DFT results

r²SCAN gives laurionite (Pb(OH)Cl) a ΔE_f of -1.3 eV/atom. Experiment gives Pb(OH)Cl (Pnma) a formation enthalpy of -110.1 kcal/mol (laurionite). r²SCAN gives wurtzite-derived ZnTiN2 a ΔE_f of -1.1 eV/atom.